{"compound": "ZrNb5C4", "space_group": "C2/m", "method": "r²SCAN", "CIE L*": 76, "a*": 1, "b*": 4, "C*ab": 4}